Calculated properties

With r2SCAN meta-GGA, we obtain for Sc₄PdCu₂Al (R3̄m) a convex hull distance ΔE_hull of 15 meV/atom, a cohesive energy of 4.43 eV/atom, a N(EF) of 0.70 per eV per atom, a Sommerfeld parameter γ from the bare DOS at EF of 13.12 mJ/(mol K²) and a density of 5.12 g/cm^3.
With r²SCAN+rVV10, we obtain for BaAg₂VSe₃S (P1) a convex hull distance ΔE_hull of 71 meV/atom, a cohesive energy of 4.05 eV/atom, a N(EF) of 0.11 per eV per atom, a Sommerfeld parameter γ from the bare DOS at EF of 2.08 mJ/(mol K²) and a density of 5.56 g/cm^3.
Calculations on tetragonal V₂O(PO₄) with r2SCAN meta-GGA yield a convex hull distance ΔE_hull of 0.0 meV/atom, a cohesive energy of 5.91 eV/atom, a N(EF) of 0.13 per eV per atom, a Sommerfeld parameter γ from the bare DOS at EF of 2.48 mJ/(mol K²) and a density of 3.94 g/cm^3.
Calculations on Zr₂In (P6₃/mmc) with r2SCAN meta-GGA yield a convex hull distance ΔE_hull of 9 meV/atom, a cohesive energy of 4.93 eV/atom, a N(EF) of 1.06 per eV per atom, a Sommerfeld parameter γ from the bare DOS at EF of 7.50 mJ/(mol K²) and a density of 7.35 g/cm^3.